Th₂O(PO₄)₂ (Cmce) by DFT-r2SCAN -> modulus of hydrostatic compression 131 GPa
Ba2Sr6RhPt (Fm-3m) by DFT-r2SCAN -> modulus of hydrostatic compression 20.5 GPa
Ba₂La₂Co₄O₁₁ (P2/m) by r2SCAN+U -> modulus of hydrostatic compression 139 GPa
Rb₄Ag₂SbAs (Amm2) by r2SCAN+rVV10 -> modulus of hydrostatic compression 20.0 GPa
Ba4WN4Cl2 (P21/m) by r2SCAN+rVV10 -> modulus of hydrostatic compression 27.5 GPa
AgRh₅Se₈ (F4̄3m) by DFT-r2SCAN -> modulus of hydrostatic compression 95.1 GPa
Al6(BO3)5F3 (P63/m) by DFT-r2SCAN -> modulus of hydrostatic compression 164 GPa
La₃Rh₄Ga₂Si₂ (Immm) by DFT-r2SCAN -> modulus of hydrostatic compression 112 GPa
Sc2In3 (P4/m) by DFT-r2SCAN -> modulus of hydrostatic compression 68.7 GPa
Pb₅Zr₄TiO₁₅ (Cm) by DFT-r2SCAN -> modulus of hydrostatic compression 123 GPa